{"compound": "Ni-In compound Ni3In2", "space_group": "P6_3/mmc", "method": "BEEF-vdW", "cell volume [Å³]": 319.2, "number of formula units Z": 4, "volume per atom [Å³]": 15.96}